Calculated properties

[r²SCAN] Sc₆Ge₂SbTe₃ [C2/m, no. 12]: daylight through a 10 nm film = 35 %, width of hyperbolic range = 0.00 eV, mean interband ε2 from 800 to 2500 nm = 7.7
[r²SCAN] Sc2ZrTiN4 [P2/m]: daylight through a 10 nm film = 79 %, width of hyperbolic range = 0.00 eV, mean interband ε2 from 800 to 2500 nm = 4.3
[r²SCAN] RaNb5O8 [P4/m]: daylight through a 10 nm film = 40 %, width of hyperbolic range = 0.00 eV, mean interband ε2 from 800 to 2500 nm = 4.2
[r²SCAN] Y₄PS₃ [Cmmm, no. 65]: daylight through a 10 nm film = 87 %, width of hyperbolic range = 0.00 eV, mean interband ε2 from 800 to 2500 nm = 10
[r2SCAN+rVV10] YCa₄Se₅ [I4/mmm, no. 139]: daylight through a 10 nm film = 93 %, width of hyperbolic range = 0.43 eV, mean interband ε2 from 800 to 2500 nm = 4.1
[r²SCAN] Zr₅ScN₆ [C2/m, no. 12]: daylight through a 10 nm film = 74 %, width of hyperbolic range = 0.00 eV, mean interband ε2 from 800 to 2500 nm = 22
[r2SCAN+rVV10] Mo₆SrTe₆ [P6̄, no. 174]: daylight through a 10 nm film = 29 %, width of hyperbolic range = 0.29 eV, mean interband ε2 from 800 to 2500 nm = 3.1
[r2SCAN+rVV10] AgSe₄ [P2₁/c, no. 14]: daylight through a 10 nm film = 42 %, width of hyperbolic range = 0.00 eV, mean interband ε2 from 800 to 2500 nm = 25
[r²SCAN] ordered Ba₀.₅Ca₀.₅Ag₅ [Pmmm, no. 47]: daylight through a 10 nm film = 49 %, width of hyperbolic range = 0.00 eV, mean interband ε2 from 800 to 2500 nm = 27
[r2SCAN+rVV10] La₈AsSe₄S₃ [R3̄m, no. 166]: daylight through a 10 nm film = 78 %, width of hyperbolic range = 0.00 eV, mean interband ε2 from 800 to 2500 nm = 15
[r²SCAN] Au₄Na₄Rb₃ [Immm, no. 71]: daylight through a 10 nm film = 63 %, width of hyperbolic range = 0.00 eV, mean interband ε2 from 800 to 2500 nm = 16
[r2SCAN+rVV10] ZnIrBa₂N [P4/mmm, no. 123]: daylight through a 10 nm film = 45 %, width of hyperbolic range = 0.00 eV, mean interband ε2 from 800 to 2500 nm = 24